Calculated properties

r2SCAN meta-GGA gives TlAg2F6 (P21/c) an E_hull of 64 meV/atom, a cohesive energy of 3.00 eV/atom, an electronic density of states at the Fermi level N(EF) of 0.23 per eV per atom, a bare Sommerfeld coefficient of 4.86 mJ/(mol K²), a calculated density of 6.02 g/cc and a ΔEf with SOC of -1.529 eV/atom.